Computed values

When NaCsClI (P4/mmm) is calculated with PBEsol, the cell volume V is 170.7 Å³ and the number of formula units Z is 1.

We ran PBEsol on Sr$_{3}$Zn$_{2}$Sn$_{4}$ (C2/m) and found that its cell volume V (18 atoms) is 492.3 Å³.

We ran PBEsol on Zr$_{2}$Pd$_{3}$Ag (P4mm) and found that its cell volume V (Z = 1) is 102.8 Å³ and its volume per atom is 17.13 Å³.

We ran r2SCAN+SOC on ordered SbP$_{0.5}$As$_{1.5}$Ga (Pmm2) and found that its cell volume V (8 atoms) is 216.0 Å³.

We ran r²SCAN on Ba$_{2}$MgTe$_{3}$ (Pnma) and found that its cell volume V is 915.1 Å³, its number of atoms in the cell is 24 and its volume per atom is 38.13 Å³.

When GaAl$_{3}$P$_{4}$ (Cm) is calculated with r2SCAN+rVV10, the cell volume V is 326.1 Å³ and the number of formula units Z is 2.

We ran MS2 on Pd$_{2}$ZrGa (Fm$\bar{3}$m) and found that its cell volume V is 260.3 Å³ and its number of atoms in the cell is 16.

We ran rev-vdW-DF2 on ordered MoS$_{0.75}$Se$_{1.25}$ (Pm) and found that its cell volume V (12 atoms) is 234.6 Å³.

When IrAl (P3m1) is calculated with PBEsol, the cell volume V is 85.43 Å³ and the number of atoms in the cell is 6.

When Li$_{3}$Sb (Immm) is calculated with PBEsol, the cell volume V is 136.8 Å³ and the number of formula units Z is 2.

We ran rVV10 on WTe$_{3}$Se$_{8}$ (R$\bar{3}$m) and found that its cell volume V (hexagonal axes) is 1016 Å³ and its number of atoms in the cell is 36.

When Ag$_{2}$ZrSe$_{3}$ (Cmc2$_{1}$) is calculated with PBEsol, the cell volume V is 601.9 Å³ and the number of atoms in the cell is 24.

We ran optB86b-vdW on In$_{2}$TiO$_{5}$ (C2/m) and found that its cell volume V is 215.8 Å³, its number of atoms in the cell is 16 and its volume per atom is 13.49 Å³.

When ordered In$_{0.5}$Al$_{1.5}$O$_{3}$ (R3) is calculated with MACE-MPA-0+D3(BJ) (machine-learned potential), the cell volume V (hexagonal axes) is 285.6 Å³ and the number of atoms in the cell is 30.

We ran r²SCAN on Bi$_{4}$O$_{4}$S$_{3}$ (Amm2) and found that its cell volume V is 411.6 Å³, its number of formula units Z is 2 and its volume per atom is 18.71 Å³.

When MnW$_{3}$ (Fm$\bar{3}$m) is calculated with PBEsol, the cell volume V (16 atoms) is 232.4 Å³.

We ran N12 on Hg6SSe2Te3 (Pmm2) and found that its cell volume V (Z = 1) is 381.3 Å³ and its volume per atom is 31.77 Å³.

We ran r²SCAN on Na$_{2}$CaB$_{2}$O$_{5}$ (C2) and found that its cell volume V (20 atoms) is 251.0 Å³.

We ran r²SCAN on In$_{5}$Ga$_{2}$As$_{7}$ (R3m) and found that its cell volume V (hexagonal axes, Z = 3) is 1128 Å³.

We ran r²SCAN on La3Ni2Ga3 (C2/m) and found that its cell volume V is 356.6 Å³, its number of atoms in the cell is 16 and its volume per atom is 22.29 Å³.

We ran PBE on SiO2 (P6222) and found that its cell volume V (9 atoms) is 126.2 Å³.

When Cd8SSeTe6 (Pmm2) is calculated with r²SCAN, the cell volume V is 528.8 Å³, the number of formula units Z is 1 and the volume per atom is 33.05 Å³.

We ran PBEsol on Au$_{3}$GaSn (P2$_{1}$/m) and found that its cell volume V (Z = 2) is 197.0 Å³.

When Ti3Zn2Ga (P4/mmm) is calculated with vdW-DF3-opt2, the cell volume V is 90.61 Å³, the number of formula units Z is 1 and the volume per atom is 15.10 Å³.